Computed values

r2SCAN+rVV10 run on Sn2BaTe3 [P-3m1] finished: hull distance = 62 meV/atom, atomization energy per atom = 3.61 eV per atom, crystallographic density Dx = 5.89 g cm⁻³, formation energy with SOC = -0.820 eV per atom
r2SCAN+rVV10 run on C10H15ClN4O2S [P-1] finished: N 2p PDOS per atom integrated over occupied states = 3.3, mean energy of the filled nitrogen 2p states measured from the valence band edge = -6.09 eV, S 3p PDOS per atom integrated over occupied states = 4.4, mean energy of the filled sulfur 3p states measured from the valence band edge = -1.06 eV, Cl 3p PDOS per atom integrated over occupied states = 5.7, mean energy of the filled chlorine 3p states measured from the valence band edge = -1.51 eV
r2SCAN run on IrZr3 [Cmcm] finished: real relative permittivity (n² − k²) at 633 nm = -3.1, ε″(633 nm) = 23
r2SCAN with spin–orbit coupling run on IrCoMnW [Pmmm] finished: orbital moment of Co for c-axis magnetisation = 0.066 μ_B
r2SCAN run on TaK3Cl2F6 [P-3m1] finished: electron effective mass m* = 15.00 m_0
r2SCAN+rVV10 run on AgSb2TeSe3 [R-3m] finished: interband part of Im ε(ω) at a photon energy of 0.5 eV = 13, interband part of Im ε(ω) at a photon energy of 0.75 eV = 3.0, interband part of Im ε(ω) at a photon energy of 1 eV = 3.4, interband part of Im ε(ω) at a photon energy of 1.25 eV = 2.9, interband part of Im ε(ω) at a photon energy of 1.5 eV = 3.0, interband part of Im ε(ω) at a photon energy of 2 eV = 11
r2SCAN+rVV10 with HSE06 band edges run on hexagonal LaCu2(10-10)/cubic Ag2O(110) Schottky contact (remark: this method failed a lab check: a barrier's change between two metals on one substrate) finished: n-type SBH = 0.06 eV, p-type SBH = 0.97 eV
HSE06 run on MgHgZn3S3Te2 [Cm] (remark: without LO-TO splitting) finished: highest Γ-point phonon frequency = 335 cm^-1
HSE06 run on GaAgFr2F6 [Fm-3m] finished: heat of formation = -2.5 eV per atom
r2SCAN run on Sr3AsClBr2 [P4/mmm], ε_biax = -0.5% in the (001) plane finished: hole effective mass (harmonic mean over directions) = 0.419 m_0, energy relative to the unstrained structure = 0.603 meV/atom, average in-plane normal stress (+ tensile, − compressive) = -0.469 GPa
HSE06 run on AlFeF6 [R-3] finished: computed E_gap = 5.6 eV
r2SCAN with spin–orbit coupling run on TaCu3Te2Se2 [Cmm2], conduction-band electrons (remark: The undoped crystal's own electrons and holes change the coefficient by 10 μV/K or more up to 10¹⁸ per cm³ at 900 K, and the second set's often at heavier doping and lower temperature too. Those values hang on the gap, and on giving electrons and holes the same relaxation time. r2SCAN usually makes a gap too narrow. HSE06 gives these bands a gap of 1.73 eV) finished: maximum power factor divided by relaxation time at 300 K = 14 ×10¹⁰ W/(m K² s), maximum power factor divided by relaxation time at 600 K = 28 ×10¹⁰ W/(m K² s), maximum power factor divided by relaxation time at 900 K = 34 ×10¹⁰ W/(m K² s)